Computed values

TiC(111)/4H-SiC(000-1) contact with interfacial N_C substitution, 3.05 × 10¹⁴ atoms per square centimeter
functional: HSE06
remark: a lone dopant may differ; an idealized interface; the same calculation in r2SCAN failed its lab check on Si and Ge
segregation energy from bulk 4H-SiC: -1.83 eV
bulk-to-interface segregation energy ΔE_seg (TiC bulk reference): 0.70 eV
E_seg(from bulk 4H-SiC) − E_seg(from bulk TiC): -2.52 eV
change in the conduction-band Schottky barrier with dopant segregation (doped − undoped): 0.04 eV

Sn-doped PtSi(110)/Si(111) interface (Sn on Si site), 1.3 × 10¹⁴ atoms per square centimeter
functional: r²SCAN
remark: an idealized interface; this method failed its lab check
energy of segregation from the silicon interior to the interface: -0.91 eV
bulk-to-interface segregation energy ΔE_seg (PtSi bulk reference): -1.16 eV
partitioning energy (bulk PtSi minus bulk Si): 0.25 eV
change in the conduction-band Schottky barrier with dopant segregation (doped − undoped): -0.03 eV

Li_i at the Si/Si0.75Ge0.25(001) heterointerface, 1.66 × 10¹⁴ atoms per square centimeter
functional: HSE06
remark: the alloy is an ordered stand-in
bulk-to-interface segregation energy ΔE_seg (Si0.75Ge0.25 bulk reference): 0.01 eV
energy of segregation from the silicon interior to the interface: -0.06 eV
partitioning energy (bulk Si minus bulk Si0.75Ge0.25): 0.06 eV

Si-on-Si0.75Ge0.25(001) heterojunction with Zn incorporated on an interfacial Ge or Si lattice site, 1.66 × 10¹⁴ atoms per square centimeter
functional: HSE06
remark: the alloy is an ordered stand-in
bulk-to-interface segregation energy ΔE_seg (Si0.75Ge0.25 bulk reference): -0.07 eV
energy of segregation from the silicon interior to the interface: -0.33 eV
partitioning energy (bulk Si minus bulk Si0.75Ge0.25): 0.26 eV

nitrogen substituting for silicon at the Al(001)/Si(001) interface, 1.69 × 10¹⁴ atoms per square centimeter
functional: HSE06
remark: another sort of site lies lower; the contact is strongly strained; a lone dopant may differ; an idealized interface; the same calculation in r2SCAN failed its lab check
energy of segregation from the silicon interior to the interface: -2.56 eV

C in place of Si at the interface of C54-TiSi2(010) on Si(001), 0.67×10¹⁴ per cm²
functional: r²SCAN
remark: another sort of site lies lower; the contact is strongly strained; an idealized interface; this method failed its lab check
energy of segregation from the silicon interior to the interface: -0.99 eV
segregation energy from bulk C54-TiSi2: -2.81 eV

Ga- or In-site Fe at the In0.25Ga0.75As-on-GaAs(001) interface, 1.56 × 10¹⁴ atoms per square centimeter
functional: r²SCAN
bulk-to-interface segregation energy ΔE_seg (GaAs bulk reference): -0.12 eV
bulk-to-interface segregation energy ΔE_seg (In0.25Ga0.75As bulk reference): 0.01 eV
impurity transfer energy from bulk GaAs to bulk In0.25Ga0.75As: -0.13 eV
shift of the VBO and CBO (In0.25Ga0.75As − GaAs): 0.02 eV

Cl interstitial at the interface between Ti3SiC2(0001) and 4H-SiC(0001), 0.76 × 10¹⁴ atoms per square centimeter
functional: r²SCAN
remark: an idealized interface; this method failed its lab check on Si and Ge
segregation energy from bulk 4H-SiC: -5.09 eV
bulk-to-interface segregation energy ΔE_seg (Ti3SiC2 bulk reference): 3.48 eV
change in the conduction-band Schottky barrier with dopant segregation (doped − undoped): -0.08 eV

oxygen at an interfacial interstitial position in the NiSi(001)/Si(001) contact, 0.56 × 10¹⁴ atoms per square centimeter
functional: r²SCAN
remark: another sort of site lies lower; the contact is strongly strained; an idealized interface; this method failed its lab check
energy of segregation from the silicon interior to the interface: -0.99 eV
bulk-to-interface segregation energy ΔE_seg (NiSi bulk reference): -3.15 eV

Al-doped Ti5Si3(10-11)/Si(001) interface (Al on Si site), 1.69 × 10¹⁴ atoms per square centimeter
functional: HSE06
remark: another sort of site lies lower; a nearly equal site gives another shift; the contact is strongly strained; the reference site may not be converged; an idealized interface; the same calculation in r2SCAN failed its lab check
energy of segregation from the silicon interior to the interface: -1.49 eV
bulk-to-interface segregation energy ΔE_seg (Ti5Si3 bulk reference): -1.87 eV
partitioning energy (bulk Ti5Si3 minus bulk Si): 0.38 eV